First-principles data

compound & symmetry & system & theory & remark & result \\
\hline
monoclinic Mg2Ba2P3 & C2/m, No. 12 & - & r2SCAN + SOC & The undoped crystal's own electrons and holes change the coefficient by 10 μV/K or more up to 10¹⁸ per cm³ at 600 K and up to 10¹⁹ at 900 K, and the second set's often at heavier doping and lower temperature too. Those values, of which some even have their sign reversed, hang on the gap, and on giving electrons and holes the same relaxation time. r2SCAN usually makes a gap too narrow. HSE06 gives these bands a gap of 0.94 eV & undoped Seebeck coefficient (third, 300 K) -550 μV/K; undoped Seebeck coefficient (third, 600 K) -409 μV/K; undoped Seebeck coefficient (third, 900 K) -316 μV/K \\
Mg2CdZn2Te5 & I-4m2 & Al on Zn's site & DD-RSH-CAM & - & transition level above valence band (+1/-1) 2.60 eV; transition level below conduction band (+1/-1) 0.29 eV \\
monoclinic ZrUS4 & C2/m, No. 12 & - & r2SCAN+rVV10 & - & calculated whole band gap of the insulating spin 1.85 eV \\
rhombohedral In2Mg3S6 & R3, No. 146 & - & r2SCAN & - & formation energy -1.2 eV/atom \\